Q: What does HSEsol give for K substituting for Na in NaBH3 [P-1] (1 in 12)?
A: The calculated largest energy gap near the Fermi level is 5.725 eV and the calculated energy gap between occupied and unoccupied states is 5.725 eV.

Task: estimate the r2SCAN+rVV10 with HSE06 band edges result for In on Cd's site in Cd4Te3S [Pmm2] (site 1a at 0 0 0, in the growth that favours it most).
Answer: E_f(q = +1, EF = E_VBM) -0.85 eV and E_f(q = 0, EF = E_VBM) 0.48 eV

Q: What does r²SCAN give for monoclinic Cu2LaO4 [No. 15]?
A: The RMS atomic displacement (O, a axis, 298 K) is 0.088 Å, the rms displacement u_rms of O along [010] at T = 298 K is 0.071 Å and the rms thermal displacement of O atoms parallel to c at 298 K is 0.086 Å.

Task: estimate the RPA on RPBE's orbitals, for r2SCAN+rVV10's lowest face result for rhombohedral cadmium titanium oxide.
Answer: RPA surface energy 0.88 J m-2

Task: estimate the HSE06 result for a neutral iridium self-interstitial in tetragonal CaIr2Ti2 [No. 139] (25-atom supercell).
Answer: density of states within about 0.4 eV of the Fermi energy 0.462 states/eV per atom

Task: estimate the r²SCAN result for orthorhombic AlGa2Sr [No. 62].
Answer: occupation n_4s per Ga atom 1.1, Ga 4s-band center vs. EF (occupied states) -6.38 eV, occupation n_4p per Ga atom 2.5, Ga 4p-band center vs. EF (occupied states) -2.51 eV, occupation n_3p per Al atom 2.1 and Al 3p-band center vs. EF (occupied states) -3.18 eV

Task: estimate the r²SCAN result for triclinic Bi2Mo2O13Te2 [No. 2].
Answer: hull distance 1 meV atom⁻¹, cohesive energy per atom 4.63 eV per atom, density ρ 6.60 g cm⁻³ and SOC-corrected formation energy -1.548 eV per atom

Task: estimate the HSE06 result for a (100)-oriented surface of orthorhombic Ag2SnTe3 [No. 36] (AgTe-terminated, with SnTe beneath, from the bulk band edges).
Answer: E_vac − E_VBM 5.13 eV

Task: estimate the HSE06 result for LiSc2Cl6 [R3].
Answer: magnitude of the largest Sc magnetic moment within atomic spheres 0.36 μB

Q: What does r²SCAN give for monoclinic Au6HfMn [No. 12] (under uniaxial strain of +2.4% in the [010] direction)?
A: The calculated VBM–CBM gap is 0.00 eV.

Q: What does Meep, on r2SCAN+rVV10 with the gap of HSE06 give for In4AlN5 [Cmc21]?
A: The extinction ratio of the wire grid at 193 nm is 42.7 dB and the transmission of the wire grid at 193 nm is 27 %.

Q: What does BEEF-vdW give for cubic Ir7Rh [No. 225] (remark: without LO-TO splitting)?
A: The highest-frequency Γ mode without LO–TO splitting is 210 1/cm.

Task: estimate the r²SCAN result for Ti4FePt5 [P4/mmm].
Answer: magnetisation μ0M 0.033 T and Fermi-level spin polarization -47 %

Q: What does r2SCAN+rVV10 give for Pnma Pd3B(001) on Pm-3n Nb3Te(110)?
A: The interfacial work of separation is 4.63 J m-2, the shortest nearest-neighbor distance across the interface is 2.33 Å and the contact potential Vc is 1.39 eV.

Q: What does r2SCAN+rVV10 give for C6H4N2O4 [P21/c]?
A: The C46 is -3.1 GPa.

Task: estimate the r²SCAN result for orthorhombic La2Pd5Sb3 [No. 36].
Answer: calculated band gap with SOC 0.00 eV